Simulation summary

Calculations on rhombohedral MnIn2SnO6 (space group R3) (at T = 300 K) with r2SCAN+U yield a cutoff frequency for 50% of the phonon heat transport in 100 nm grains of 81 1/cm and a cutoff frequency for 90% of the phonon heat transport in 100 nm grains of 184 1/cm.